Formula, Space group, Functional, Result
Bi2CrTi4, "I4/mcm, no. 140", r²SCAN+SOC, "orbital moments (spins along c, Ti) -0.004 μB; orbital moments (spins along c, Cr) -0.006 μB; orbital moments (spins along a, Ti) -0.006 μB; orbital moments (spins along a, Cr) -0.017 μB"
AlCo2Sc3, "P4/mmm, no. 123", r²SCAN+SOC, "orbital moments (spins along c, Co) 0.042 μB; orbital moments (spins along a, Co) 0.043 μB"
Fe2V, "I4/mmm, no. 139", r²SCAN+SOC, "orbital moments (spins along c, V) -0.023 μB; orbital moments (spins along a, V) -0.026 μB"
MnHgTe2, "R3m, no. 160", r²SCAN+SOC, "orbital moments (spins along c, Mn) 0.055 μB; orbital moments (spins along a, Mn) 0.048 μB"